[PBEsol+DMFT] W5Mo3 (space group Im-3m), on the lattice of Ta5Mo3: electronic heat capacity coefficient γ = 10.424 mJ/(mol K²)
[PBEsol+DMFT] tetragonal MoIrNiZn intermetallic (space group I-4m2): electronic heat capacity coefficient γ = 10.732 mJ/(mol K²)
[PBEsol+DMFT] cubic ScTiMn4 intermetallic (space group F-43m): electronic heat capacity coefficient γ = 40.122 mJ/(mol K²)
[PBEsol+DMFT] CsCl-type CoTi: electronic heat capacity coefficient γ = 10.742 mJ/(mol K²)
[PBEsol+DMFT] rhombohedral WRu4NiAl2 intermetallic (space group R-3m): electronic heat capacity coefficient γ = 16.144 mJ/(mol K²)
[PBEsol+DMFT] hexagonal Mn6CoNi intermetallic (space group P-6m2), 2 + 2 superlattice: electronic heat capacity coefficient γ = 41.736 mJ/(mol K²)
[PBEsol+DMFT] ScNiCu (space group I4mm): electronic heat capacity coefficient γ = 6.147 mJ/(mol K²)
[PBEsol+DMFT] trigonal TiTa2Nb3N6 (titanium tantalum niobium nitride) (space group P3m1): electronic heat capacity coefficient γ = 7.64 mJ/(mol K²)
[PBEsol+DMFT] Mn23C6 (space group Fm-3m), at 6 GPa: electronic heat capacity coefficient γ = 155.50 mJ/(mol K²)
[PBEsol+DMFT] monoclinic Rh3Ni2 intermetallic (space group C2/m): electronic heat capacity coefficient γ = 26.735 mJ/(mol K²)
[PBEsol+DMFT] monoclinic PtPd2NiGe4 (platinum palladium nickel germanide) (space group Pm): electronic heat capacity coefficient γ = 5.768 mJ/(mol K²)
[PBEsol+DMFT] TiNiCuAl (space group F-43m), at 8 GPa: electronic heat capacity coefficient γ = 5.136 mJ/(mol K²)
[PBEsol+DMFT] tetragonal TiTaMg2 intermetallic (space group P4/mmm): electronic heat capacity coefficient γ = 17.708 mJ/(mol K²)
[PBEsol+DMFT] CaFeCoSiP (space group Imm2): electronic heat capacity coefficient γ = 5.710 mJ/(mol K²)
[PBEsol+DMFT] tetragonal V2Co3 intermetallic (space group I4/mmm), at 16 GPa: electronic heat capacity coefficient γ = 30.905 mJ/(mol K²)
[PBEsol+DMFT] orthorhombic cobalt digermanide (CoGe2) (space group Pnnm): electronic heat capacity coefficient γ = 4.842 mJ/(mol K²)